DFT results

With DFT (r2SCAN), we obtain for Zr₂BC (space group Cmcm) an energy above the convex hull of 66 meV/atom, a cohesive energy E_c of 7.18 eV per atom, a DOS at E_F of 0.33 per eV per atom, a bare linear specific-heat coefficient γ_b of 3.12 mJ/(mol K²) and a ρ of 6.31 g/cc.
With DFT (r2SCAN), we obtain for Sc₄TcTl₃ (space group P4/mmm) an energy above the convex hull of 0.0 meV/atom, a cohesive energy E_c of 3.94 eV per atom, a DOS at E_F of 0.60 per eV per atom, a bare linear specific-heat coefficient γ_b of 11.36 mJ/(mol K²), a ρ of 8.64 g/cc and a formation energy per atom including spin-orbit coupling of -0.405 eV per atom.
With DFT (r2SCAN), we obtain for LaFe₂AsN (space group Cmcm) an energy above the convex hull of 3 meV/atom, a cohesive energy E_c of 4.98 eV per atom, a DOS at E_F of 0.31 per eV per atom, a bare linear specific-heat coefficient γ_b of 3.65 mJ/(mol K²) and a ρ of 7.29 g/cc.
Calculations on Y₅Sb₄Te (space group Immm) with r2SCAN+rVV10 yield an energy above the convex hull of 3 meV/atom, a cohesive energy E_c of 5.01 eV per atom, a DOS at E_F of 0.21 per eV per atom, a bare linear specific-heat coefficient γ_b of 4.9 mJ/(mol K²), a ρ of 5.97 g/cc and a formation energy per atom including spin-orbit coupling of -1.473 eV per atom.
Calculations on HfZrCoIr (space group F4̄3m) with DFT (r2SCAN) yield an energy above the convex hull of 7 meV/atom, a cohesive energy E_c of 6.67 eV per atom, a DOS at E_F of 0.47 per eV per atom, a bare linear specific-heat coefficient γ_b of 4.44 mJ/(mol K²), a ρ of 12.66 g/cc and a formation energy per atom including spin-orbit coupling of -0.701 eV per atom.
With DFT (r2SCAN), we obtain for CaNb₂Rh₃ (space group P4/mmm) an energy above the convex hull of 69 meV/atom, a cohesive energy E_c of 5.59 eV per atom, a DOS at E_F of 1.09 per eV per atom, a bare linear specific-heat coefficient γ_b of 15.42 mJ/(mol K²) and a ρ of 8.42 g/cc.
Calculations on Sr3Pd3Zn8 (space group Immm) with DFT (r2SCAN) yield an energy above the convex hull of 50 meV/atom, a cohesive energy E_c of 2.51 eV per atom, a DOS at E_F of 0.40 per eV per atom, a bare linear specific-heat coefficient γ_b of 13.2 mJ/(mol K²) and a ρ of 6.60 g/cc.
Calculations on Ag₄MnCl₆F (space group F4̄3m) with r2SCAN+U+rVV10 yield an energy above the convex hull of 193 meV/atom, a DOS at E_F of 0.38 per eV per atom, a bare linear specific-heat coefficient γ_b of 10.7 mJ/(mol K²) and a ρ of 3.74 g/cc.